When ZrCrRh₆C (zirconium chromium rhodium carbide) (F4̄3m) is calculated with PBE, the cell volume V (36 atoms) is 500.0 Å³. When CuSn₂Te₃ (copper tin telluride) (Immm) is calculated with r2SCAN, the cell volume V is 332.4 Å³, the number of formula units Z is 2 and the volume per atom is 27.70 Å³. When FePdB₂ (iron palladium boride) (I4̄m2) is calculated with MACE-MPA-0 (machine-learned potential), the cell volume V (Z = 4) is 147.6 Å³. We ran r2SCAN on LaPd (P21/m) and found that its cell volume V is 102.5 Å³ and its number of atoms in the cell is 4. We ran HSE06 on MgCd₂Zn₃Te₆ (magnesium cadmium zinc telluride) (Cm) and found that its cell volume V is 764.5 Å³ and its number of atoms in the cell is 24. When Cr₂NbO₆ (chromium niobium oxide) (P4₂/mnm) is calculated with r²SCAN+U, the cell volume V is 186.8 Å³ and the number of formula units Z is 2. When NaCl-type SnSb is calculated with PET-OMat-S (machine-learned potential), the cell volume V is 236.0 Å³ and the number of formula units Z is 4. When LaRu₂Al₂B (lanthanum ruthenium aluminum boride) (P4/mmm) is calculated with r2SCAN, the cell volume V is 100.9 Å³ and the number of formula units Z is 1. We ran PBEsol on hexagonal C40 TiSi₂ and found that its cell volume V is 124.3 Å³, its number of atoms in the cell is 9 and its volume per atom is 13.82 Å³. When Ce11O20 (P-1) is calculated with r2SCAN, the cell volume V (Z = 1) is 456.9 Å³. We ran PBEsol on intermetallic Rh₃Cu₇ (Cm) and found that its cell volume V (20 atoms) is 242.6 Å³ and its volume per atom is 12.13 Å³. We ran r2SCAN on RuAl₂Si (ruthenium aluminum silicide) (P4₂/mnm) and found that its cell volume V (Z = 4) is 267.8 Å³ and its volume per atom is 16.74 Å³.